V₉S₈ (P1)
functional: DFT-r2SCAN
rms displacement at 298 K (V, a): 0.074 Å
rms displacement at 298 K (V, b): 0.076 Å
rms displacement at 298 K (V, c): 0.070 Å
rms displacement at 298 K (S, a): 0.077 Å
rms displacement at 298 K (S, b): 0.077 Å
rms displacement at 298 K (S, c): 0.077 Å

In₂PSb (P3̄m1)
functional: DFT-HSE06
density of states within about 0.4 eV of the Fermi level: 0.352 states/eV per atom

TaCoNi2 (Amm2), (001) surface
functional: DFT-r2SCAN
surface energy: 2.62 J/m²

cadmium monosulfide (P6₃mc), Co_Cd center, 2b position, fractional coordinates 1/3, 2/3, 0.17
functional: r2SCAN+rVV10 with HSE06 band edges
remark: further charges may be stable
emission width at 300 K (electron capture at charge +1): 0.25 eV